Calculated properties

When trirutile CoTa2O6 is calculated with r2SCAN+U, the C_V at 50 K is 27.0 J/(mol K), the C_V at 100 K is 70.2 J/(mol K), the C_V at 200 K is 135.9 J/(mol K), the C_V at 298 K is 171.0 J/(mol K), the C_V at 600 K is 207.0 J/(mol K) and the C_V at 1000 K is 217.8 J/(mol K).
When the (010) facet of Al6 Fe5 Ni1 (space group Cmmm, no. 65) (18.1 Å film) is calculated with PBEsol+DMFT, the Sommerfeld coefficient γ is 92.11 mJ/(mol K²).
We ran r2SCAN on Mo1 O12 Sc6 (space group R-3, no. 148) and found that its C_V at 50 K is 34 J/(mol K), its C_V at 100 K is 124 J/(mol K), its C_V at 200 K is 276 J/(mol K), its C_V at 298 K is 357 J/(mol K), its C_V at 600 K is 439 J/(mol K) and its C_V at 1000 K is 460 J/(mol K).
We ran r2SCAN on In1 Mg3 Pd2 (space group P4/mmm, no. 123) and found that its formation energy relative to the convex hull is 1 meV atom⁻¹, its E_coh per atom is 3.17 eV atom⁻¹, its total DOS at the Fermi energy is 0.33 per eV per atom, its band-structure Sommerfeld coefficient γ_band is 4.68 mJ/(mol K²) and its crystal density is 6.19 g/cc.
We ran r2SCAN on Ir12 Mn1 Rh3 (space group P4/mmm, no. 123) and found that its formation energy relative to the convex hull is 22 meV atom⁻¹, its E_coh per atom is 6.63 eV atom⁻¹, its total DOS at the Fermi energy is 0.90 per eV per atom, its band-structure Sommerfeld coefficient γ_band is 33.8 mJ/(mol K²), its crystal density is 19.74 g/cc and its spin-orbit-corrected formation energy per atom is -0.072 eV atom⁻¹.
We ran r2SCAN+rVV10 on melt-quenched amorphous Si0.77B0.23OxNy (N/(N+O) = 0.23) (remark: a learned potential made the glass) and found that its S_vib(300 K) is 1.50 k_B per atom and its zero-point vibrational energy (ZPVE) is 112 meV atom⁻¹.
When As1 Rb1 Rh1 (space group P4/nmm, no. 129) is calculated with r2SCAN+rVV10, the formation energy relative to the convex hull is 0.0 meV atom⁻¹, the E_coh per atom is 3.82 eV atom⁻¹, the total DOS at the Fermi energy is 0.55 per eV per atom, the band-structure Sommerfeld coefficient γ_band is 3.87 mJ/(mol K²) and the crystal density is 4.85 g/cc.
When Cr3 Ge1 (space group Fm-3m, no. 225) (-1% biaxial strain in the (111) plane) is calculated with PBEsol+DMFT, the Sommerfeld coefficient γ is 15.500 mJ/(mol K²).